Computed values

With r²SCAN, we obtain for Mn5GeSi2 (space group Amm2, No. 38) a states at the Fermi level of 0.33 per eV per atom.